1. ordered Cs₀.₂₅Rb₀.₇₅Hg in P1: DFT-r2SCAN mean interatomic distance between rubidium and its 13 nearest neighbouring atoms 4.140 Å